compound & space group & measured & theory & E$_{f}$ [eV atom⁻¹] \\
\hline
Al$_{4}$InCu$_{3}$La$_{2}$ & #115 & - & r2SCAN & -0.44 \\
Pd$_{2}$LiSb$_{2}$ & #187 & - & r2SCAN & -0.40 \\
Zr$_{3}$PtSr$_{4}$O$_{12}$ & #2 & - & r2SCAN & -3.13 \\
C54 TiSi2 & Fddd & formation enthalpy -42.9 kcal/mol (298 K) & r2SCAN & -0.52 \\
Mg$_{2}$Rb$_{2}$CsCl$_{7}$ & #139 & - & r2SCAN+rVV10 & -2.32 \\
CuRhHf$_{4}$ & #123 & - & r2SCAN & -0.39 \\
AlGaAg$_{4}$ & #2 & - & r2SCAN & 0.00 \\
La8Rh3Ir2 & C2/m & - & r2SCAN & -0.69 \\
SnCuRu$_{2}$ & #225 & - & r2SCAN & 0.14 \\
La$_{4}$N$_{2}$Br & #166 & - & r2SCAN+rVV10 & -1.43 \\
Li$_{2}$RbOCl & #123 & - & PBEsol & -1.54 \\
IrV$_{6}$Sb & #200 & - & r2SCAN & -0.34 \\
YFe3 & R-3m & - & revPBE+D3 & -0.07 \\
C$_2$CeCsO$_6$ & C2/c & - & r2SCAN+rVV10 & -2.32 \\
CrZnF$_{4}$ & #65 & - & r2SCAN+U & -2.61 \\
Sn$_{3}$Ba$_{7}$O$_{2}$ & #65 & - & r2SCAN & -1.41 \\